## Al₂HgSe₃ [C2/m]
r2SCAN+rVV10 results
nearest-neighbour Al–Se distance: 2.36 Å
nearest-neighbour Hg–Al distance: 2.69 Å

## C14H9Cl2NO [P21]
r2SCAN+rVV10 results
nearest-neighbour C–H distance: 1.08 Å
nearest-neighbour C–O distance: 1.21 Å
dNN(C–C): 1.38 Å
nearest-neighbour C–N distance: 1.39 Å
nearest-neighbour C–Cl distance: 1.72 Å

## Zr4TaRu5 [P4/mmm]
r2SCAN results
nearest-neighbour Ta–Ru distance: 2.74 Å
nearest-neighbour Zr–Ru distance: 2.80 Å

## Al₅La₄Ca [P4/mmm]
r2SCAN results
nearest-neighbour Ca–Al distance: 3.18 Å
nearest-neighbour La–Al distance: 3.30 Å

## GaLiNaBr₃ [P2₁/m]
r2SCAN+rVV10 results
nearest-neighbour Li–Br distance: 2.49 Å
nearest-neighbour Na–Br distance: 2.91 Å
nearest-neighbour Ga–Br distance: 2.95 Å

## ZnAg₃Ca [I4mm]
r2SCAN results
nearest-neighbour Ag–Zn distance: 2.52 Å
nearest-neighbour Ca–Ag distance: 3.20 Å

## Ta2Co [I4/mcm]
r2SCAN results
dNN(Co–Co): 2.48 Å
nearest-neighbour Ta–Co distance: 2.60 Å

## AlW₂V₂ [C2/m]
r2SCAN results
nearest-neighbour V–W distance: 2.64 Å
dNN(Al–Al): 2.66 Å

## CoTeS [P3m1]
r2SCAN+rVV10 results
nearest-neighbour Co–S distance: 2.25 Å
nearest-neighbour Co–Te distance: 2.54 Å

## Ga₄Pd₃RhSr₂ [P4̄m2]
r2SCAN results
nearest-neighbour Pd–Ga distance: 2.51 Å
nearest-neighbour Rh–Ga distance: 2.51 Å
nearest-neighbour Sr–Pd distance: 3.32 Å

## SrBaTe₂ [R3̄m]
r2SCAN+rVV10 results
nearest-neighbour Sr–Te distance: 3.36 Å
nearest-neighbour Ba–Te distance: 3.48 Å

## MoK₃F₆ [Fm3̄m]
r2SCAN+U results
nearest-neighbour Mo–F distance: 2.05 Å
nearest-neighbour K–F distance: 2.46 Å

## Ga₂CuSeS₃ [P1]
r2SCAN results
nearest-neighbour Cu–S distance: 2.27 Å
nearest-neighbour Ga–S distance: 2.28 Å
nearest-neighbour Cu–Se distance: 2.40 Å

## Sr2FePtO6 [P21/c]
r2SCAN results
nearest-neighbour Fe–O distance: 1.97 Å
nearest-neighbour Pt–O distance: 1.99 Å
nearest-neighbour Sr–O distance: 2.54 Å

## C16H14Ag4I5N [Pc]
r2SCAN+rVV10 results
nearest-neighbour C–H distance: 1.08 Å
nearest-neighbour C–N distance: 1.34 Å
dNN(C–C): 1.37 Å
nearest-neighbour Ag–I distance: 2.80 Å

## C₇H₄N₃OTl [P2₁/c]
r2SCAN+rVV10 results
nearest-neighbour C–H distance: 1.08 Å
nearest-neighbour C–N distance: 1.16 Å
nearest-neighbour O–N distance: 1.30 Å
dNN(C–C): 1.38 Å
nearest-neighbour Tl–O distance: 2.58 Å

## Ni4Pt5 [C2/m]
r2SCAN results
nearest-neighbour Ni–Pt distance: 2.62 Å

## Pd₃Ta₂Se₈ [Pbam]
r2SCAN results
nearest-neighbour Pd–Se distance: 2.45 Å
nearest-neighbour Ta–Se distance: 2.55 Å

## InPt₂Zr₂ [P4/mbm]
r2SCAN results
nearest-neighbour Zr–Pt distance: 2.75 Å
nearest-neighbour Pt–In distance: 2.97 Å

## NpAgSrTe₃ [P2₁/m]
r2SCAN+rVV10 results
nearest-neighbour Ag–Te distance: 2.85 Å
nearest-neighbour Np–Te distance: 3.11 Å
nearest-neighbour Sr–Te distance: 3.35 Å

## Y2ZnCrO6 [P-1]
r2SCAN+U results
nearest-neighbour Cr–O distance: 1.88 Å
nearest-neighbour Zn–O distance: 2.01 Å
nearest-neighbour Y–O distance: 2.22 Å

## TiPaO₄Cl [C2/m]
r2SCAN results
nearest-neighbour Ti–O distance: 1.79 Å
nearest-neighbour Pa–O distance: 2.10 Å
nearest-neighbour Pa–Cl distance: 2.85 Å

## MnP₃O₉ [P2₁2₁2₁]
r2SCAN+U results
nearest-neighbour P–O distance: 1.47 Å
nearest-neighbour Mn–O distance: 1.90 Å

## IrV₃Ta₂ [P6₃/mmc]
r2SCAN results
dNN(V–V): 2.41 Å
nearest-neighbour V–Ir distance: 2.57 Å
nearest-neighbour Ta–Ir distance: 2.92 Å

## NaLiTl2Cl4 [Imma]
r2SCAN+rVV10 results
nearest-neighbour Li–Cl distance: 2.69 Å
nearest-neighbour Na–Cl distance: 2.80 Å
nearest-neighbour Tl–Cl distance: 3.10 Å

## CaTlIO₆ [P3̄1c]
r2SCAN results
nearest-neighbour I–O distance: 1.89 Å
nearest-neighbour Tl–O distance: 2.25 Å
nearest-neighbour Ca–O distance: 2.40 Å

## TlCuFeBr5 [C2/c]
r2SCAN+U+rVV10 results
nearest-neighbour Cu–Br distance: 2.41 Å
nearest-neighbour Fe–Br distance: 2.42 Å
nearest-neighbour Tl–Br distance: 3.33 Å

## Cs2NaGdBr6 [Fm-3m]
r2SCAN+rVV10 results
nearest-neighbour Gd–Br distance: 2.79 Å
nearest-neighbour Na–Br distance: 2.84 Å
nearest-neighbour Cs–Br distance: 3.98 Å

## C₈H₈Cl₄N₄Zn [Cmcm]
r2SCAN+rVV10 results
nearest-neighbour N–H distance: 1.02 Å
nearest-neighbour C–H distance: 1.08 Å
nearest-neighbour C–N distance: 1.33 Å
nearest-neighbour Zn–Cl distance: 2.25 Å

## K4MnNp3S8 [R-3m]
r2SCAN+rVV10 results
nearest-neighbour Mn–S distance: 2.73 Å
nearest-neighbour Np–S distance: 2.77 Å
nearest-neighbour K–S distance: 3.15 Å

## Ba2LaVO6 [Fm-3m]
r2SCAN results
nearest-neighbour V–O distance: 1.89 Å
nearest-neighbour La–O distance: 2.35 Å
nearest-neighbour Ba–O distance: 3.01 Å

## SnAlY₂C [P4/mmm]
r2SCAN results
nearest-neighbour Al–C distance: 2.02 Å
nearest-neighbour Y–C distance: 2.51 Å
nearest-neighbour Y–Sn distance: 3.22 Å